Simulation summary

Zr3TiIn2C2 (P3m1) by PBEsol+DMFT → electronic heat capacity coefficient 5.384 mJ/(mol K²)
HfFeGa5 (P4/mmm) by PBEsol+DMFT → electronic heat capacity coefficient 7.483 mJ/(mol K²)
ZrTi4Ir (C2/m), +0.75% biaxial strain in the (001) plane by PBEsol+DMFT → electronic heat capacity coefficient 20.598 mJ/(mol K²)
Y5HfN6 (C2/m) by DFT (r2SCAN) → E_hull 0.0 meV per atom, cohesive energy 6.62 eV per atom, total DOS at the Fermi energy 0.12 per eV per atom, bare electronic specific heat coefficient γ 3.5 mJ/(mol K²), volumetric mass density 6.99 g/cm³, formation enthalpy with spin-orbit coupling -1.979 eV per atom
NbPt8Ga2 (C2/m) by DFT (r2SCAN) → E_hull 69 meV per atom, cohesive energy 5.76 eV per atom, total DOS at the Fermi energy 0.71 per eV per atom, bare electronic specific heat coefficient γ 18.4 mJ/(mol K²), volumetric mass density 17.66 g/cm³, formation enthalpy with spin-orbit coupling -0.503 eV per atom
Mg4RhPt (C2/m) by DFT (r2SCAN) → E_hull 34 meV per atom, cohesive energy 3.54 eV per atom, total DOS at the Fermi energy 0.28 per eV per atom, bare electronic specific heat coefficient γ 3.90 mJ/(mol K²), volumetric mass density 6.36 g/cm³, formation enthalpy with spin-orbit coupling -0.536 eV per atom
Ca3GaP3 (Cmce) by DFT (r2SCAN) → constant-volume heat capacity at 50 K 37.1 J/(mol K), constant-volume heat capacity at 100 K 96.6 J/(mol K), constant-volume heat capacity at 200 K 146.3 J/(mol K), constant-volume heat capacity at 298 K 160.3 J/(mol K), constant-volume heat capacity at 600 K 170.8 J/(mol K), constant-volume heat capacity at 1000 K 173.6 J/(mol K)
TiMo2Al (F-43m) by DFT (r2SCAN) → E_hull 92 meV per atom, cohesive energy 5.10 eV per atom, total DOS at the Fermi energy 0.96 per eV per atom, bare electronic specific heat coefficient γ 9.08 mJ/(mol K²), volumetric mass density 7.14 g/cm³
ZrTiIn2 (P4/mmm) by DFT (r2SCAN) → E_hull 0.0 meV per atom, cohesive energy 4.15 eV per atom, total DOS at the Fermi energy 0.62 per eV per atom, bare electronic specific heat coefficient γ 5.84 mJ/(mol K²), volumetric mass density 7.41 g/cm³
CoCu5 (P2/m) by PBEsol+DMFT → electronic heat capacity coefficient 32.370 mJ/(mol K²)
CaCdSn2Se4 (P2/m) by r2SCAN+rVV10 → E_hull 81 meV per atom, cohesive energy 3.58 eV per atom, total DOS at the Fermi energy 0.007 per eV per atom, bare electronic specific heat coefficient γ 0.144 mJ/(mol K²), volumetric mass density 5.67 g/cm³, formation enthalpy with spin-orbit coupling -0.916 eV per atom
AlB3P2Sb2 (Cmm2) by DFT (PBEsol) → lowest zone-centre optic mode frequency (negative when imaginary) 97.09 cm^-1, Cp(300 K) 153.12 J/(mol K), S_298.15 152.64 J/(mol K)
Rh2(SO4)3 (rhodium(III) sulfate) (R-3) by DFT (r2SCAN) → S_vib(50 K) 17 J/(mol K), S_vib(100 K) 65 J/(mol K), S_vib(200 K) 170 J/(mol K), S_vib(298 K) 262 J/(mol K), S_vib(600 K) 483 J/(mol K), S_vib(1000 K) 678 J/(mol K)
Ni3Sn by DFT (r2SCAN) → volume change on formation from the elements -15.1 %, enthalpy of formation from the elements -62.0 kJ/mol, signed distance to the convex hull of competing phases (negative if stable) 2.20 kJ/mol, tensile modulus 231 GPa, bulk modulus (K) 187 GPa, modulus of rigidity (G) 89 GPa
Au2Zn2Al (Pmmn) by DFT (r2SCAN) → E_hull 51 meV per atom, cohesive energy 2.94 eV per atom, total DOS at the Fermi energy 0.30 per eV per atom, bare electronic specific heat coefficient γ 3.50 mJ/(mol K²), volumetric mass density 10.61 g/cm³, formation enthalpy with spin-orbit coupling -0.284 eV per atom
La4GeSiN (Cmcm) by DFT (r2SCAN) → E_hull 62 meV per atom, cohesive energy 5.11 eV per atom, total DOS at the Fermi energy 0.46 per eV per atom, bare electronic specific heat coefficient γ 7.63 mJ/(mol K²), volumetric mass density 5.75 g/cm³